compound & space group & method & Néel point calculated by the linear-response method [K] \\
\hline
LaIr2O6 & P-31m & r2SCAN linear response, Monte Carlo & 380 \\